Calculated properties

compound, space group, case, method, remark, surface energy σ [J/m^2]
InPtPd, C2/m, (001) slab, r²SCAN, -, 1.3
TiTaRu2, Fm-3m, "(110) surface, 6.6 Å film", LDA (VWN), doubtful: it includes the strain energy of another functional's geometry, 2.7
hexagonal cupric sulfide, -, (11-20) slab, r²SCAN, -, 0.5
Hg3Zn2Se2Te3, R3m, "(11-20) surface, 4.5 Å film", MACE-MPA-0 (machine-learned potential), -, 0.1
B20 nickel monosilicide, -, "(001) slab, thickness t = 6.7 Å", WC, doubtful: it includes the strain energy of another functional's geometry, 1.2
Zr2Hf, C2/m, (310) slab, r²SCAN, -, 1.8
CrAgTe2, R3m, "(11-20) slab, thickness t = 8.2 Å", MACE-MPA-0 (machine-learned potential), -, 0.3
VTiO4, I-4m2, "(100) slab, thickness t = 5.7 Å", GGA-PBEsol, doubtful: it includes the strain energy of another functional's geometry, 0.7